First-principles data

r2SCAN+rVV10 gives hexagonal CdS(10-10)/RbLaSe2(10-11) a W_sep of 0.45 J m⁻², a shortest film–substrate distance of 2.66 Å and an interface dipole potential of 1.60 eV.
r2SCAN+rVV10 predicts that Y3Ge5(001)/NdSe(100) has a W_sep of 1.42 J m⁻², a shortest film–substrate distance of 3.06 Å and a Φ(Y3Ge5) − Φ(NdSe) of 2.02 eV.
r2SCAN+rVV10 predicts that Al(100)/RbI(100) (remark: this method failed a lab check: work of separation) has a W_sep of 0.243 J m⁻².
r2SCAN+rVV10 predicts that Ti2O(01-11)/Ba4Ta2O9(0001) (remark: this method failed a lab check: work of separation) has a W_sep of 0.682 J m⁻².
r2SCAN+rVV10 predicts that LiRhO2(10-14)/Ge(110) has a W_sep of 1.75 J m⁻², a shortest film–substrate distance of 1.89 Å and an interface dipole potential of -0.543 eV.
r2SCAN+rVV10 gives the Pt(001)/WO3(010) (monoclinic tungsten trioxide structure) interface (remark: this method failed a lab check: a work of adhesion's change between two substrates) a W_sep of 0.59 J m⁻², an adhesion energy W_ad (capped at twice the metal's surface energy) of 0.59 J m⁻² and a contact angle of 140 degrees.
r2SCAN+rVV10 predicts that W5Si3(100)/CaSe(100) (remark: this method failed a lab check: work of separation) has a W_sep of 1.29 J m⁻².
r2SCAN+rVV10 predicts that R-3m Pt2Te3(0001) on Pnma GeS(001) (remark: this method failed a lab check: work of separation) has a W_sep of 0.29 J m⁻².
r2SCAN+rVV10 gives HfN(100)/Ta(100) a W_sep of 5.11 J m⁻², a shortest film–substrate distance of 2.14 Å and a Φ(HfN) − Φ(Ta) of -1.73 eV.
r2SCAN+rVV10 gives AlAs(110)/SrSnO3(001) a W_sep of 1.89 J m⁻², a shortest film–substrate distance of 1.81 Å and an interface dipole potential of 1.64 eV.
r2SCAN+rVV10 gives CrO2(100)/Bi2OS2(001) (remark: this method failed a lab check: work of separation) a W_sep of 0.424 J m⁻².
r2SCAN+rVV10 gives Fm-3m KCl(110) on P-43m Cu3NbSe4(110) a W_sep of 0.575 J m⁻², a shortest film–substrate distance of 2.19 Å and an interface dipole potential of -0.998 eV.